Computed values

1. RuMn4Ta5 (space group P4/mmm, #123): r2SCAN meta-GGA net spin moment 0.00 Bohr magnetons per atom
2. BaB4Se7 (space group Pmn21, #31): r²SCAN shifted to the HSE06 gap long-wavelength index of refraction 2.60, high-frequency dielectric constant 6.75, optical constant n at 589 nm 2.75, long-wavelength birefringence 0.044, 589 nm birefringence 0.064, Abbe number 14
3. Tl3Cr2HfSe6 (space group C2/m): r2SCAN meta-GGA net spin moment 0.58 Bohr magnetons per atom
4. magnesite (MgCO3) (space group R-3c), (10-14) surface: r²SCAN+rVV10 surface energy γ 0.78 J m-2
5. GaRuFeTa (space group F-43m, #216): r2SCAN meta-GGA largest longitudinal piezoelectric stress constant 0.36 C/m2, maximum d33 over all directions 1.3 pC/N, highest piezoelectric d constant for shear deformation 2.2 pC/N, hydrostatic d coefficient magnitude 0.0 pC/N, maximum longitudinal piezoelectric voltage coefficient g33* 2.6 mV m/N, max. coupling kt² 0.1 %
6. RuTiP (space group P-62m, #189): r2SCAN meta-GGA percentage lattice strain Δa/a at 1% volume dilatation 0.30, percent expansion of the c axis for 1% volume expansion 0.39
7. ScYN2 (space group R-3m, #166): DFT (PBEsol) mean atomic volume 12.7 Å³/atom
8. Bi2Sr2O2Se3 (space group C2/m, #12), neutral Se-site vacancy (V(Se)), site 4i at 0.37 0 0.29, Se-rich: r2SCAN meta-GGA unrelaxed defect formation energy 2.82 eV, change in total magnetic moment 0.0 μ_B
9. RuLaH5 (space group Immm, #71): r2SCAN meta-GGA ΔE_hull 44 meV atom⁻¹, atomization energy per atom 3.59 eV/atom, theoretical density 6.05 g/cc
10. PrV2O6(IO3) (space group Pbcm): HSE06 hybrid DFT (remark: 4f levels left out) theoretical E_gap 3.92 eV
11. Zr12AgAl3 (space group P4/mmm): r2SCAN meta-GGA real part ε1 of the complex permittivity for 633 nm light -3.8, ε2 at 633 nm 21
12. CsAgLaCl5 (space group C2/c): HSE06 hybrid DFT theoretical minimum direct band gap 4.88 eV, theoretical electronic band gap Eg with SOC included 4.78 eV